DFT results

With r2SCAN, we obtain for Li2IrGa in R-3m a unit cell volume (hexagonal axes, Z = 6) of 320.2 Å³. With rVV10, we obtain for SnSb2STe3 in Cm a unit cell volume of 449.2 Å³ and a number of formula units Z of 2. With r2SCAN, we obtain for CoPd2 in Immm a unit cell volume (Z = 2) of 83.22 Å³. With PET-OMAD-S (machine-learned potential), we obtain for Hf3VN4 in Pmm2 a unit cell volume (8 atoms) of 85.30 Å³. With HSE06+D3, we obtain for T2-MgAl2C2 a unit cell volume of 54.65 Å³ and a number of formula units Z of 1. With MACE-MPA-0 (machine-learned potential), we obtain for MgAg in Pm-3m a unit cell volume (2 atoms) of 36.99 Å³ and a volume per atom of 18.50 Å³. Calculations on Hf4Pt2NiPdGe4 in Cm with PBEsol yield a unit cell volume of 438.0 Å³, a number of atoms in the cell of 24 and a volume per atom of 18.25 Å³. Calculations on Nb2SnC MAX phase in P63/mmc with LAK yield a unit cell volume (8 atoms) of 131.6 Å³.